Simulation summary

Calculations on KVWCl6 (P-6) with r2SCAN+U+rVV10 yield a calculated density of 3.22 g/cm³ and an energy relative to competing phases of 44 meV/atom.
Calculations on LiAg$_3$S$_2$ (Pccm, #49) with r2SCAN+rVV10 yield a calculated density of 5.13 g/cm³ and a cohesion energy of 3.31 eV per atom.